DFT results

Compound, Symmetry, System, Functional, Remark, Result
tetragonal CSe2, "P42/mnm, #136", at 6 GPa, HSE06+D3, doubtful, harmonic mean of the directional hole effective masses 0.427 mₑ
CdFeCl14, P1, -, r2SCAN+rVV10 shifted to the HSE06 gap, -, zero-frequency electronic refractive index 2.42; optical dielectric constant 5.84; optical constant n at 589 nm 1.81; long-wavelength birefringence 0.912; refractive-index anisotropy at 589 nm 0.991; direct absorption onset at α = 1 μm⁻¹ 0.75 eV
orthorhombic Au4Pt, "Cmmm, #65", -, r²SCAN, -, "plasma energy ħω_p 6.76 eV; vF,rms 9.40 ×10⁵ m/s; λ × ρ0 10.6 ×10⁻¹⁶ Ω m²; lowest plasma frequency ωp 6.37 eV; Drude plasma energy (maximum over directions) 7.46 eV; ρ0λ along the best axis 7.96 ×10⁻¹⁶ Ω m²"
hexagonal AlZnGd, "P63/mmc, #194", -, r²SCAN, -, Gd 5d orbital occupancy per atom 2.5; centroid of the occupied Gd 5d PDOS (EF = 0) -2.08 eV; Gd 4f orbital occupancy per atom 7.0; centroid of the occupied Gd 4f PDOS (EF = 0) -5.28 eV; Zn 3d orbital occupancy per atom 9.9; centroid of the occupied Zn 3d PDOS (EF = 0) -7.34 eV
rhombohedral Ni4Ti3Sc, "R-3m, #166", -, r²SCAN, -, Bader partial charge averaged over Sc sites 1.51 e; Bader partial charge averaged over Ti sites 1.32 e; Bader partial charge averaged over Ni sites -1.37 e
BaNdGaO4, P212121, -, r²SCAN, -, Ba RMS displacement per axis at 0 K 0.037 Å; Nd RMS displacement per axis at 0 K 0.032 Å; Ga RMS displacement per axis at 0 K 0.036 Å; O RMS displacement per axis at 0 K 0.061 Å
Ga4NPAs2, P-4m2, -, GGA-PBEsol, -, lowest Γ-point phonon frequency excluding acoustic modes (imaginary reported as negative) 66.41 1/cm
tetragonal Ta2Mn3O8, "I41/a, #88", -, HSE, -, theoretical bandgap 3.9 eV
trigonal NdK3Sb2O6, "P-3m1, #164", -, r²SCAN, -, V/N 20 Å^3/atom
beta-TaLi3O4, "C2/c, #15", under uniaxial strain of -1% in the [100] direction, GGA-PBEsol, -, average electron effective mass 1.52 mₑ
CsVCl6, F-43m, -, SevenNet-l3i5 (machine-learned potential), -, modulus of rigidity (Hill average) 1.85 GPa; VRH Young's modulus 4.92 GPa; C11 6.44 GPa; C12 4.13 GPa; C44 2.53 GPa; ν (Hill average) 0.333
tetragonal Ag4Sr2SbAs3, "P-4m2, #115", -, r²SCAN, "metallic, and in good metals electrons carry most of the heat", bulk-to-shear modulus ratio 4.40; compressional wave velocity 3.51 km/s; sound velocity vT (shear mode) 1.46 km/s; average speed of sound 1.66 km/s; T_Debye 173 K; minimum lattice contribution to the thermal conductivity 0.44 W/(m·K)
orthorhombic Zn3Cu7Li2, "Fmmm, #69", -, r2SCAN with the coupling to phonons, -, electronic specific heat coefficient γ calculated with r2SCAN 9.53 mJ/(mol K²)
film of CaMoO4 (001) (I41/a) on Sr3GeO (010) (Pnma), -, -, r2SCAN+rVV10, -, shortest film–substrate distance 2.29 Å; interface dipole 1.75 eV
BeBr2, Ibam, at 600 K, r2SCAN+rVV10, -, 3rd-order/2nd-order force ratio in percent for thermal displacements with classical statistics 28; four-phonon share of heat-carrying phonon scattering in per cent 36; coherences' conductivity κC as a percentage of total lattice thermal conductivity 13
RbAgNpBr6, P-31c, -, r2SCAN+rVV10, -, local magnetic moment on Np 2.98 μ_B
crystalline NbAlC2 on amorphous Al2O3 with 4.5 O/nm² between them, -, -, r2SCAN with HSE06 band edges, a learned potential made the glass; doubtful, hole Schottky barrier 4.395 eV
monoclinic GaCs3As2, "P21/c, #14", -, r2SCAN+rVV10, -, convex hull distance ΔE_hull 0.0 meV atom⁻¹; atomisation energy per atom 2.57 eV/atom; density 4.35 g/cc
orthorhombic Zn2MoHf2, "Cmmm, #65", -, r²SCAN, -, reflectance (λ = 450 nm) 46 %; reflectance (λ = 550 nm) 43 %; reflectance (λ = 633 nm) 42 %; reflectance (λ = 650 nm) 44 %
triclinic C12H22N2O2S2, "P-1, #2", -, r2SCAN+rVV10, -, C–H nearest-neighbor distance 1.09 Å; C–O nearest-neighbor distance 1.24 Å; C–N nearest-neighbor distance 1.36 Å; C–S nearest-neighbor distance 1.81 Å
orthorhombic CaO2, "Cmcm, #63", -3% isotropic strain within the (001) plane, r²SCAN, -, theoretical bandgap 2.9 eV
triclinic Ba3V2O18P4, "P-1, #2", "La substitutional on Ba (La_Ba), Wyckoff site 2i, x = 0.42, y = 0.79, z = 0.41", HSE, further charges may be stable, (+/0) donor level above the valence band 1.94 eV; donor ionization energy (+/0) 1.28 eV
Cs3Ag2InF9, P-3m1, -, r²SCAN, -, Curie temperature 153 K; molecular-field ordering temperature 364 K; TCW 364 K; magnon band width 819 meV
SrPt4In, F-43m, -, r²SCAN, -, DOS at EF with SOC 0.35 per eV per atom